First-principles data

Q: What does BEEF-vdW give for Sr2Pd3 [Immm]?
A: The electronic density of states near the Fermi level (within about 0.2 eV) is 0.377 states/eV per atom.

Task: estimate the DFT-HSE06 result for Ti2AgPtGa2 [P-6m2].
Answer: electronic density of states near the Fermi level (within about 0.2 eV) 0.540 states/eV per atom

Q: What does DFT-PBEsol give for InGa3N3As [P3m1] (on the lattice of InAl3N3As)?
A: The electronic density of states near the Fermi level (within about 0.2 eV) is 0.120 states/eV per atom.

Task: estimate the DFT-PBEsol result for Pd4Ag5 [Immm].
Answer: electronic density of states near the Fermi level (within about 0.2 eV) 0.458 states/eV per atom, Voigt–Reuss–Hill shear modulus 50.42 GPa, Hill-averaged Young's modulus 136.3 GPa, VRH Poisson's ratio 0.352, polycrystalline P-wave velocity 4.397 km/s and isotropic aggregate VS 2.103 km/s

Q: What does DFT-PBEsol give for MoRu2Al6 [Fmmm] (+1% biaxial strain in the (001) plane, other dimensions held)?
A: The electronic density of states near the Fermi level (within about 0.2 eV) is 0.713 states/eV per atom, the elastic strain energy is 3.206 meV atom⁻¹ and the average in-plane stress (tensile positive) is 3.548 GPa.

Task: estimate the optB88-vdW result for a Sc3Mo4(101) slab [I4/mmm] (9.4 Å film).
Answer: electronic density of states near the Fermi level (within about 0.2 eV) 1.333 states/eV per atom

Task: estimate the GAM result for Ba2SnBi5 [I4mm].
Answer: electronic density of states near the Fermi level (within about 0.2 eV) 0.467 states/eV per atom

Q: What does rMS-RPBEl give for Nb3Ir [Pm-3n] (-2.4% biaxial strain in the (111) plane)?
A: The electronic density of states near the Fermi level (within about 0.2 eV) is 0.650 states/eV per atom, the elastic strain energy is 22.30 meV atom⁻¹ and the average in-plane stress (tensile positive) is -8.799 GPa.

Task: estimate the DFT (LDA) result for CrIr5 [P-62m].
Answer: electronic density of states near the Fermi level (within about 0.2 eV) 0.839 states/eV per atom

Q: What does WC give for CsIrF6 [R-3m] (remark: doubtful: the average over energy may be far from the value at the Fermi level itself, and can even change the other way)?
A: The electronic density of states near the Fermi level (within about 0.2 eV) is 0.973 states/eV per atom.

Task: estimate the optB88-vdW result for ScPt6Zn [P4/mmm].
Answer: electronic density of states near the Fermi level (within about 0.2 eV) 0.768 states/eV per atom

Q: What does DFT-r2SCAN give for BaNbF6 [Fm-3m] (on the lattice of SrNbF6) (remark: doubtful: the average over energy may be far from the value at the Fermi level itself, and can even change the other way)?
A: The electronic density of states near the Fermi level (within about 0.2 eV) is 1.685 states/eV per atom.

Q: What does LDA+SOC give for GaAlNAs [P3m1] (at 3 GPa)?
A: The electronic density of states near the Fermi level (within about 0.2 eV) is 0.142 states/eV per atom.

Q: What does DFT-PBEsol give for SrPdAs [P63/mmc]?
A: The electronic density of states near the Fermi level (within about 0.2 eV) is 0.712 states/eV per atom.

Q: What does DFT-PBEsol give for MgScHfFe [P4mm]?
A: The electronic density of states near the Fermi level (within about 0.2 eV) is 0.751 states/eV per atom and the average vF is 3.316 10⁵ m/s.

Q: What does DFT-PBEsol give for HfMgAl2 [P4/mmm] (on the lattice of HfZnAl2)?
A: The electronic density of states near the Fermi level (within about 0.2 eV) is 0.266 states/eV per atom, the average vF is 7.580 10⁵ m/s, the orientationally averaged unscreened plasma frequency is 5.462 eV, the Drude plasma frequency for light polarized in the basal plane is 5.384 eV, the unscreened plasma frequency along c is 5.615 eV and the direction-averaged ρλ is 14.75 10⁻¹⁶ Ω m².

Q: What does DFT-r2SCAN give for K3ZnF6 [P-1]?
A: The electronic density of states near the Fermi level (within about 0.2 eV) is 1.012 states/eV per atom.

Task: estimate the optB88-vdW result for CuSnS3 [R-3].
Answer: electronic density of states near the Fermi level (within about 0.2 eV) 0.690 states/eV per atom

Q: What does DFT-r2SCAN give for Mo3WN2 [Pmm2]?
A: The electronic density of states near the Fermi level (within about 0.2 eV) is 0.353 states/eV per atom.

Task: estimate the DFT-r2SCAN result for PuZn2 [P6/mmm].
Answer: electronic density of states near the Fermi level (within about 0.2 eV) 0.616 states/eV per atom, average vF 3.906 10⁵ m/s, spin polarization ratio near the Fermi energy 41.11 % and maximum site-projected spin moment 5.399 μ_B

Task: estimate the WC result for an YSc8(110) slab [I4/mmm] (13.8 Å film).
Answer: electronic density of states near the Fermi level (within about 0.2 eV) 2.298 states/eV per atom

Task: estimate the DFT-r2SCAN result for Hf2TiMoN2 [Amm2].
Answer: electronic density of states near the Fermi level (within about 0.2 eV) 0.486 states/eV per atom

Task: estimate the DFT-r2SCAN result for a Sc3Ru2Ir(110) slab [P4/mmm] (6.7 Å film).
Answer: electronic density of states near the Fermi level (within about 0.2 eV) 0.868 states/eV per atom

Q: What does DFT (LDA) give for Al2B2N3As [P3m1] (on the lattice of Ga2B2N3As)?
A: The electronic density of states near the Fermi level (within about 0.2 eV) is 0.188 states/eV per atom.

Task: estimate the BLYP result for a MoCo2Pt(100) slab [I-4m2] (5.5 Å film).
Answer: electronic density of states near the Fermi level (within about 0.2 eV) 1.626 states/eV per atom, spin polarization ratio near the Fermi energy -40.65 % and maximum site-projected spin moment 1.603 μ_B

Q: What does DFT-r2SCAN give for TmBi2O4Br [P4/mmm] (+1.5% biaxial strain in the (001) plane, other dimensions held)?
A: The electronic density of states near the Fermi level (within about 0.2 eV) is 0.656 states/eV per atom, the spin polarization ratio near the Fermi energy is -100 %, the maximum site-projected spin moment is 1.918 μ_B, the elastic strain energy is 6.350 meV atom⁻¹ and the average in-plane stress (tensile positive) is 3.768 GPa.

Q: What does DFT-PBEsol give for Fe7Cu [Fm-3m] (remark: doubtful)?
A: The electronic density of states near the Fermi level (within about 0.2 eV) is 1.103 states/eV per atom, the spin polarization ratio near the Fermi energy is 15.80 %, the Voigt–Reuss–Hill shear modulus is 123.2 GPa, the Hill-averaged Young's modulus is 309.7 GPa, the elastic modulus C11 is 298.9 GPa and the elastic modulus C12 is 169.5 GPa.

Task: estimate the DFT-HSE06 result for Ba2N2H [C2/c] (remark: doubtful: the k-mesh, or the interpolation on it, may be too coarse).
Answer: electronic density of states near the Fermi level (within about 0.2 eV) 0.141 states/eV per atom

Q: What does SCAN+rVV10 give for CaLaAuCu [F-43m]?
A: The electronic density of states near the Fermi level (within about 0.2 eV) is 0.647 states/eV per atom and the average vF is 5.105 10⁵ m/s.

Task: estimate the v2-sregTM result for SrNiCuSi [P63mc] (+1.6% uniaxial strain along [11-20]).
Answer: electronic density of states near the Fermi level (within about 0.2 eV) 0.457 states/eV per atom

Q: What does DFT-r2SCAN give for Mn4Fe2PbGa [P-4m2] (remark: not the ground state)?
A: The electronic density of states near the Fermi level (within about 0.2 eV) is 0.624 states/eV per atom, the spin polarization ratio near the Fermi energy is -45.47 % and the maximum site-projected spin moment is 3.431 μ_B.

Task: estimate the PBEsol+SOC result for Ta2MnVPt4 [Cmmm].
Answer: electronic density of states near the Fermi level (within about 0.2 eV) 0.690 states/eV per atom, maximum site-projected spin moment 2.802 μ_B and maximum absolute m_orb over all atomic sites 0.028 μ_B